Computed values

barium monoferrite in P63 by r²SCAN → compression modulus 71 GPa
Li2Rh3B2 in Pbam by r²SCAN → compression modulus 172 GPa
CuPdAsS2 in Cmc21 by r²SCAN → compression modulus 103 GPa
ZnNiTe3O8 in C2 by r²SCAN+U → compression modulus 56 GPa
Nb2W3 in I4/mmm by r²SCAN → compression modulus 258 GPa
TaPt2Ni in I4/mmm by MACE-MPA-0 (machine-learned potential) → compression modulus 275 GPa
NaBaCoH6 in F-43m by PET-OMat-S (machine-learned potential) → compression modulus 34 GPa
C10H14Br2ClN in P-1 by r²SCAN+rVV10 → compression modulus 12 GPa
Ga9Sb8N in P1 by r²SCAN → compression modulus 55 GPa
TbCo4B in P6/mmm by r²SCAN → compression modulus 167 GPa
Ca2Pt3AuZn4 in P-4m2 by r²SCAN → compression modulus 104 GPa
MnRh4Ge2 in R-3m by r²SCAN → compression modulus 199 GPa
Rb2UBr6 in P21/c by r²SCAN+U → compression modulus 7 GPa
Ca3Pb in Pm-3m by r²SCAN → compression modulus 30 GPa
YZrMn4Ge4 in P4/mmm by r²SCAN → compression modulus 92 GPa
TiCrFeGa in F-43m by r²SCAN → compression modulus 143 GPa
SrTlO6I in P312 by SevenNet-0+D3(BJ) (machine-learned potential) → compression modulus 80 GPa
BaGa3Cd in I4mm by PET-OMAD-S (machine-learned potential) → compression modulus 45 GPa
BaSrAu2As2 in Pnnm by r²SCAN → compression modulus 60 GPa
Ni4SeO3 in I-42m by GGA-PBEsol → compression modulus 158 GPa
Ba2Ir3O10 in C2/m by r²SCAN → compression modulus 131 GPa
magnesium scandium sulfide thiospinel by r²SCAN → compression modulus 76 GPa
KCsLi2S2 in P4mm by PET-MAD-S 1.6 (machine-learned potential) → compression modulus 23 GPa
FeNi9Zn2 in P4/mmm by PET-OMat-S (machine-learned potential) → compression modulus 176 GPa
C7H7ClCuNO2 in P21/c by r²SCAN+rVV10 → compression modulus 19 GPa
HgSn3SbAs in P21/m by r²SCAN+rVV10 → compression modulus 54 GPa
YCu6Si2 in P4/mmm by r²SCAN → compression modulus 136 GPa
Hf3Rh2Zn3 in P-62m by r²SCAN → compression modulus 134 GPa
Sc3AgGa2 in P4/mmm by r²SCAN → compression modulus 86 GPa
BaLaAuSe3 in P21/m by r²SCAN+rVV10 → compression modulus 46 GPa
Zn3Mn3O8 in C2/m by r²SCAN+U → compression modulus 177 GPa
Sc4SbTe3 in Cmmm by r²SCAN+rVV10 → compression modulus 69 GPa